r²SCAN predicts that CoPtGe (P21/m) has a cell volume (Z = 2) of 82.86 Å³. rev-vdW-DF2 predicts that Sb4TeSe5 (Cm) has a unit cell volume (20 atoms) of 561.3 Å³. PET-OMAD-S (machine-learned potential) gives Ca2AuBi (Fm-3m, cubic) a volume of the conventional unit cell (16 atoms) of 418.3 Å³ and a volume per atom of 26.14 Å³. MACE-MPA-0+D3(BJ) (machine-learned potential) gives Si2Sb2Te3Se3 (P1, triclinic) a unit-cell volume of 287.6 Å³, a number of formula units Z of 1 and a volume per atom of 28.76 Å³. GGA-PBEsol gives WNi2 (Immm, orthorhombic) a unit cell volume of 72.05 Å³ and a number of formula units Z of 2. GGA-PBEsol predicts that Hf2NbN3 (P-3m1, trigonal) has a cell volume (Z = 1) of 66.48 Å³. r²SCAN gives Sc2O3 (R-3c, rhombohedral) a unit cell volume (hexagonal axes) of 350.1 Å³ and a number of atoms in the cell of 30. r²SCAN predicts that KTlInF7 (Amm2, orthorhombic) has a unit cell volume of 315.3 Å³ and a number of atoms in the cell of 20.